{"formula": "TiMnFe", "sg": "Cmcm", "xc": "DFT (r2SCAN)", "volume of the unit cell [Å³]": 322.8, "number of formula units Z": 8}
{"formula": "SnGeGaSb3Te8", "sg": "Pm", "xc": "PET-OMat-S (machine-learned potential)", "cell volume V [Å³]": 432.6, "number of atoms in the cell": 14}
{"formula": "CuTe", "sg": "P63mc", "xc": "r2SCAN+rVV10", "unit cell volume [Å³]": 97.44, "number of atoms in the cell": 4}
{"formula": "Cs2MnBr5", "sg": "P4/mmm", "xc": "r2SCAN+U+rVV10", "cell volume V [Å³]": 296.5, "number of atoms in the cell": 8, "volume per atom [Å³]": 37.06}
{"formula": "WO3", "sg": "Im-3", "xc": "DFT-PBE", "conventional cell volume (32 atoms) [Å³]": 451.0}
{"formula": "ordered PdGe0.125Si0.875", "sg": "Cm", "xc": "DFT-PBEsol", "unit cell volume (32 atoms) [Å³]": 470.4}
{"formula": "WSe3", "sg": "Im-3", "xc": "HISS", "unit-cell volume [Å³]": 699.4, "number of atoms in the cell": 32, "volume per atom [Å³]": 21.86}
{"formula": "MoVN2", "sg": "P-6", "xc": "vdW-DF2", "unit cell volume (Z = 3) [Å³]": 120.5, "volume per atom [Å³]": 10.04}
{"formula": "LaIrPb2", "sg": "Cmcm", "xc": "PET-OMat-S (machine-learned potential)", "unit cell volume (16 atoms) [Å³]": 442.0}
{"formula": "PbHgSe2", "sg": "P-3m1", "xc": "DFT-PBEsol", "conventional cell volume (4 atoms) [Å³]": 103.7, "volume per atom [Å³]": 25.93}
{"formula": "MgCd2S2Te", "sg": "Cm", "xc": "PBE0-1/3", "cell volume V (Z = 2) [Å³]": 328.5}
{"formula": "double perovskite Ca2AlTaO6", "xc": "DFT (r2SCAN)", "volume of the conventional unit cell [Å³]": 221.0, "number of formula units Z": 2}
{"formula": "Pt3Sn4", "sg": "C2/m", "xc": "DFT (r2SCAN)", "unit cell volume [Å³]": 292.5, "number of atoms in the cell": 14}
{"formula": "MgHg3Zn2Te6", "sg": "P3m1", "xc": "DFT-PBEsol", "volume of the unit cell (12 atoms) [Å³]": 386.4, "volume per atom [Å³]": 32.20}
{"formula": "BaWCu2", "sg": "P-3m1", "xc": "DFT (r2SCAN)", "conventional cell volume (Z = 20) [Å³]": 1907}
{"formula": "PbZnO2", "sg": "P4mm", "xc": "r2SCAN+rVV10", "volume of the conventional unit cell (4 atoms) [Å³]": 64.38, "volume per atom [Å³]": 16.10}